Calculations on Ba2UZrO6 [C2/m] with r2SCAN+U yield an electron mass parallel to the a-axis of 1.4 m0, an electron effective mass along b of 3.3 m0 and an electron effective mass perpendicular to the ab plane of 36 m0.

Calculations on K2IrH7 [C2/c, #15] with HSE06 yield a theoretical Eg (direct) of 5.26 eV, a theoretical band gap in the presence of spin-orbit coupling of 5.08 eV and a theoretical minimum direct band gap with spin-orbit coupling of 5.08 eV.

Calculations on C28H14Cl2N4 [P-1, #2] with r2SCAN+rVV10 yield an electron mass parallel to the a-axis of 0.38 m0 and a me* at 3° from b of 4.6 m0.

Calculations on a vacancy on the F sublattice (V_F) in CaZr2F10 [C2/c, #15] (4e (0, 0.32, 0.25)) with r2SCAN with HSE06 band edges yield a PL FWHM (300 K, hole capture, initial charge 0) of 0.79 eV.

Calculations on β-Si3N4 [P63/m] with r2SCANh yield a theoretical VBM–CBM gap of 5.77 eV. As measured, Si3N4 (amorphous) has a band gap of 5.0 eV (approximate value).

Calculations on KHCO3 [P2_1/c, #14] with r2SCAN+rVV10 yield a modulus of the hydrogen nuclear quadrupole coupling e²Qq/h of 0.148 MHz, a highest NQR transition frequency for H of 0.119 MHz, an EFG Vzz (C) of 2.71 ×10²¹ V/m² and an EFG asymmetry parameter η at the C site of 0.84.

Calculations on V6Pd3NiAg2 [C2/m, #12] with r2SCAN yield a density of 8.940 g/cc, an average nearest-neighbor distance of 2.548 angstrom, a lattice constant a of 9.565 angstrom, a length of lattice vector b of 5.285 angstrom, a lattice constant c of 6.617 angstrom and a β angle of the conventional unit cell of 93.00 °.

With r2SCAN+U, we obtain for Cd2NpMoO8 [Cmmm, #65] an electron occupation of the 4d subshell per cadmium atom of 9.9, a DOS-weighted average of E − E_VBM over occupied Cd 4d states of -6.32 eV, an electron occupation of the 6d subshell per neptunium atom of 1.6, a DOS-weighted average of E − E_VBM over occupied Np 6d states of -3.69 eV, an electron occupation of the 5f subshell per neptunium atom of 3.6 and a DOS-weighted average of E − E_VBM over occupied Np 5f states of -1.70 eV.

With r2SCAN+U, we obtain for SrCrAsO6 [P312] (at 300 K) a cubic force at classical thermal amplitudes (% of harmonic) of 14, a percentage of the inverse lifetime of heat-carrying phonons due to four-phonon collisions of 4 and an off-diagonal contribution to lattice thermal conductivity in percent of 8.

With PBEsol, we obtain for Al5P4Sb [R3m, #160] (+1.5% [0001] uniaxial strain) a mean atomic volume of 22.2 Å³/atom.

Calculations on Ni3Sn-type ZrNi3 with r2SCAN yield an unscreened Drude plasma energy of 2.51 eV, a minimum unscreened ħω_p over polarizations of 2.22 eV, a lowest bulk plasmon energy of 10.34 eV, a solar absorptance αs (opaque) of 40 %, a T_vis of a 10 nm film of 13 % and a hyperbolic spectral bandwidth Δ(ħω) of 0.00 eV.

Calculations on Nd3VO4Se3 [Pm] with r2SCAN yield a non-4f contribution to the total magnetic moment of 2 μB per formula unit and a magnetization excluding 4f moments of 0.11 T.